First-principles data

crystal; symmetry; theory; result
reidite (O4SiZr); I41/a; DFT-r2SCAN; "depth of the self-trapped electron's level 1.58 eV; electron self-trapping energy 0.70 eV; depth of the level of an electron self-trapped on Zr 1.58 eV"
B5Li3O10Sn; P-1; DFT-r2SCAN; "depth of the self-trapped electron's level 2.93 eV; electron self-trapping energy 1.18 eV"